First-principles data

crystal, space group, method, remark, result
tetragonal Zn₃AuNi₂, "P4/mmm, no. 123", MACE-MPA-0 (machine-learned potential), doubtful: it relaxed to a cell whose proportions differ from the given one's by over 8%, volume of the conventional unit cell (Z = 1) 80.87 Å³
C54 TiGe2, Fddd, DFT-LDA, -, volume of the conventional unit cell 366.3 Å³; number of atoms in the cell 24; volume per atom 15.26 Å³
orthorhombic Ba₂Sb₃, "Immm, no. 71", r²SCAN+rVV10, -, volume of the conventional unit cell 357.2 Å³; number of atoms in the cell 10; volume per atom 35.72 Å³
monoclinic Mn₂PI, "Cm, no. 8", SevenNet-0 (machine-learned potential), doubtful: it relaxed to a cell whose proportions differ from the given one's by over 8%, volume of the conventional unit cell (Z = 2) 172.0 Å³
tetragonal Ca₄SbPO, "P4/nmm, no. 129", r²SCAN+rVV10, -, volume of the conventional unit cell 327.9 Å³; number of atoms in the cell 14
hexagonal Sn₃Al₂Ba, "P6/mmm, no. 191", optB88-vdW, -, volume of the conventional unit cell (Z = 1) 178.8 Å³
L10 PtCo, "P4/mmm, no. 123", EAM (force field), -, volume of the conventional unit cell 25.76 Å³; number of atoms in the cell 2
hexagonal Al₃Nb₃C₅, "P6₃/mmc, no. 194", PET-OMat-S (machine-learned potential), -, volume of the conventional unit cell 251.1 Å³; number of formula units Z 2; volume per atom 11.42 Å³
hexagonal WTaN₂, "P-6m2, no. 187", DFT (r2SCAN), -, volume of the conventional unit cell (Z = 1) 41.88 Å³
Ga2Al4AsPSb4, P3m1, DFT (PBE), -, volume of the conventional unit cell 328.2 Å³; number of atoms in the cell 12; volume per atom 27.35 Å³
orthorhombic CoCaOS, "Cmcm, no. 63", MACE-MPA-0 (machine-learned potential), -, volume of the conventional unit cell (Z = 4) 260.1 Å³; volume per atom 16.25 Å³
cubic CdScLaHg, "F-43m, no. 216", DFT-LDA, -, volume of the conventional unit cell (16 atoms) 389.2 Å³; volume per atom 24.32 Å³
tetragonal Pd₃RuY₂Si₄, "P-4m2, no. 115", DFT (r2SCAN), -, volume of the conventional unit cell (10 atoms) 167.2 Å³; volume per atom 16.72 Å³
fluorite-type PtSn2, Fm-3m, PW91, -, volume of the conventional unit cell (Z = 4) 281.7 Å³
tetragonal Re₃Ge, "I4/mmm, no. 139", PET-OMat-S (machine-learned potential), -, volume of the conventional unit cell (Z = 2) 119.5 Å³
hexagonal In₂SrP₂, "P6₃/mmc, no. 194", r²SCANh, -, volume of the conventional unit cell 262.5 Å³; number of formula units Z 2
tetragonal CeTl₉Te₆, "I4/m, no. 87", DFT (r2SCAN), -, volume of the conventional unit cell (32 atoms) 1092 Å³
trigonal Co₁₅Mg₂Lu₂, "P-3m1, no. 164", DFT (r2SCAN), -, volume of the conventional unit cell (Z = 1) 251.2 Å³
cubic AlAu₂, "Fm-3m, no. 225", DFT (PBEsol), -, volume of the conventional unit cell 216.9 Å³; number of formula units Z 4; volume per atom 18.07 Å³
InAlSe2, C2/m, r²SCAN+rVV10, -, volume of the conventional unit cell (16 atoms) 454.4 Å³
orthorhombic NbSb₂, "Immm, no. 71", hybrid DFT (HSE06), -, volume of the conventional unit cell 289.8 Å³; number of atoms in the cell 12
Hf2Mn7, C2, DFT (r2SCAN), -, volume of the conventional unit cell (Z = 4) 560.2 Å³
monoclinic Al₂InN₃, "Cm, no. 8", PBE+D3, -, volume of the conventional unit cell (24 atoms) 290.8 Å³; volume per atom 12.12 Å³
rhombohedral LuLiO₂, "R-3m, no. 166", MACE-MPA-0 (machine-learned potential), -, "volume of the conventional unit cell (hexagonal axes, 12 atoms) 139.7 Å³; volume per atom 11.64 Å³"
orthorhombic Cu₄Cd₃O₇, "Imm2, no. 44", SevenNet-0 (machine-learned potential), -, volume of the conventional unit cell 343.0 Å³; number of atoms in the cell 28
orthorhombic SnGaNO₄, "Pmn2₁, no. 31", r²SCAN+rVV10, -, volume of the conventional unit cell (Z = 10) 867.3 Å³; volume per atom 12.39 Å³
tetragonal Ga₂Ru₄Sc₅Hf, "I4/mmm, no. 139", DFT (PBEsol), -, volume of the conventional unit cell (Z = 2) 402.0 Å³
tetragonal Bi₄Ni, "P4/nbm, no. 125", DFT (PBEsol), -, volume of the conventional unit cell (10 atoms) 263.9 Å³
triclinic C₆H₅IN₂, "P-1, no. 2", r²SCAN+D3(BJ), -, volume of the conventional unit cell (28 atoms) 370.6 Å³
Mn2AlSn3Si3, Cmmm, DFT (r2SCAN), -, volume of the conventional unit cell 1305 Å³; number of atoms in the cell 72; volume per atom 18.12 Å³
cubic Kr, "Fm-3m, no. 225", r²SCAN+D4, -, volume of the conventional unit cell 187.8 Å³; number of atoms in the cell 4; volume per atom 46.95 Å³
monoclinic GeS₂O₈, "C2/m, no. 12", PBEsol+D3(BJ), -, volume of the conventional unit cell 278.3 Å³; number of formula units Z 2; volume per atom 12.65 Å³